First-principles data

Within PBEsol+DMFT, Hf2Co3Ge (P63/mmc) is found to have a Sommerfeld constant of 13.086 mJ/(mol K²).
In2ScTi5Ag4 (I4/mmm, No. 139) was studied in PBEsol+DMFT, where its Sommerfeld constant equals 64.34 mJ/(mol K²).
ZrNbMoP3 (R3, No. 146) was studied in PBEsol+DMFT, where its Sommerfeld constant equals 2.562 mJ/(mol K²).
Mn4ZnGaC2 (P-6m2, No. 187) was studied in PBEsol+DMFT, where its Sommerfeld constant equals 189.84 mJ/(mol K²).
Within PBEsol+DMFT, Ti3Pt2PdGa2Al (Amm2) is found to have a Sommerfeld constant of 12.924 mJ/(mol K²).
Within PBEsol+DMFT, Ta4CrW3N4 (I4mm, No. 107) (+3% equibiaxial strain in (001)) (remark: doubtful: the k-mesh, or the interpolation on it, may be too coarse) is found to have a Sommerfeld constant of 8.94 mJ/(mol K²).
HfNb2AlC4 (Pmmm, No. 47) was studied in PBEsol+DMFT, where its Sommerfeld constant equals 4.592 mJ/(mol K²).
Within PBEsol+DMFT, RhNiPd4 (Amm2, No. 38) is found to have a Sommerfeld constant of 39.744 mJ/(mol K²).
Nb2GaC MAX phase (uniaxial strain ∥ [11-20]: +0.8%) was studied in PBEsol+DMFT, where its Sommerfeld constant equals 4.568 mJ/(mol K²).
Ag5Pd3Al (Imm2, No. 44) was studied in PBEsol+DMFT, where its Sommerfeld constant equals 5.895 mJ/(mol K²).
Within PBEsol+DMFT, the (11-20) facet of CaRu2O6 (P-31m, No. 162) (7.8 Å thick film) is found to have a Sommerfeld constant of 9.963 mJ/(mol K²).
Within PBEsol+DMFT, L12 CoPt3 is found to have a Sommerfeld constant of 75.80 mJ/(mol K²).